compound  space group  theory  volume-normalized absorption cross section of a small nanosphere in water (400–700 nm) [μm²/μm³]  volume-normalized absorption cross section of a small nanosphere in water (700–1350 nm) [μm²/μm³]
SrPd2Ge2  P4/nmm  DFT-r2SCAN  38  3.8